Q: What does r²SCAN+rVV10 give for Se67Sb23Ge10 glass (remark: a learned potential made the glass; this method failed its lab check; its conductivities tend to be low)?
A: The AF thermal conductivity at 600 K is 0.151 W/m-K.

Task: estimate the r²SCAN+rVV10 result for Al2O3–Nb2O5–TeO2 glass (25.2 mol% Al2O3, 7.3 mol% Nb2O5, 67.5 mol% TeO2) (remark: a learned potential made the glass; this method failed its lab check; its conductivities tend to be low).
Answer: AF thermal conductivity at 100 K 0.324 W/m-K, AF thermal conductivity at 150 K 0.440 W/m-K, AF thermal conductivity at 200 K 0.523 W/m-K, AF thermal conductivity at 250 K 0.583 W/m-K, AF thermal conductivity at 400 K 0.684 W/m-K and AF thermal conductivity at 500 K 0.717 W/m-K

Q: What does r²SCAN+rVV10 give for Se87In13 glass (remark: a learned potential made the glass; this method failed its lab check; its conductivities tend to be low)?
A: The AF thermal conductivity at 100 K is 0.131 W/m-K, the AF thermal conductivity at 150 K is 0.137 W/m-K, the AF thermal conductivity at 200 K is 0.140 W/m-K, the AF thermal conductivity at 250 K is 0.141 W/m-K, the AF thermal conductivity at 400 K is 0.142 W/m-K and the AF thermal conductivity at 500 K is 0.143 W/m-K.

Q: What does r²SCAN+rVV10 give for C56B30N14 glass (density 2.801 g/cm³) (remark: a learned potential made the glass; this method failed its lab check; its conductivities tend to be low)?
A: The AF thermal conductivity at 600 K is 2.96 W/m-K.

Task: estimate the r²SCAN+rVV10 result for Al18.18O63.64Zr18.18 glass (remark: a learned potential made the glass; this method failed its lab check; its conductivities tend to be low).
Answer: AF thermal conductivity at 100 K 0.481 W/m-K, AF thermal conductivity at 150 K 0.716 W/m-K, AF thermal conductivity at 200 K 0.894 W/m-K, AF thermal conductivity at 250 K 1.02 W/m-K, AF thermal conductivity at 400 K 1.24 W/m-K and AF thermal conductivity at 500 K 1.31 W/m-K

Task: estimate the r²SCAN+rVV10 result for Te40Si34Ge26 glass (remark: a learned potential made the glass; this method failed its lab check; its conductivities tend to be low).
Answer: AF thermal conductivity at 100 K 0.143 W/m-K, AF thermal conductivity at 150 K 0.153 W/m-K, AF thermal conductivity at 200 K 0.158 W/m-K, AF thermal conductivity at 250 K 0.160 W/m-K, AF thermal conductivity at 400 K 0.163 W/m-K and AF thermal conductivity at 500 K 0.164 W/m-K

Task: estimate the r²SCAN+rVV10 result for HfO2–Ta2O5–ZrO2 glass (69.9 mol% HfO2, 22.7 mol% Ta2O5, 7.4 mol% ZrO2) (remark: a learned potential made the glass; this method failed its lab check; its conductivities tend to be low).
Answer: AF thermal conductivity at 600 K 0.905 W/m-K

Q: What does r²SCAN+rVV10 give for Te67Ge24Ag9 glass (remark: a learned potential made the glass; this method failed its lab check; its conductivities tend to be low)?
A: The AF thermal conductivity at 100 K is 0.141 W/m-K, the AF thermal conductivity at 150 K is 0.146 W/m-K, the AF thermal conductivity at 200 K is 0.148 W/m-K, the AF thermal conductivity at 250 K is 0.149 W/m-K, the AF thermal conductivity at 400 K is 0.150 W/m-K and the AF thermal conductivity at 500 K is 0.150 W/m-K.